Crystal  Space group  Theory  Remark  Orientation-averaged phonon thermal conductivity at 300 K from r²SCAN Boltzmann transport calculations [W/(m·K)]
ScGe3Te6  P21/m  Boltzmann equation in r²SCAN+rVV10  without scattering by electrons; metallic, and in good metals electrons carry most of the heat; the lattice part leaves out scattering by electrons, so may be too high  0.82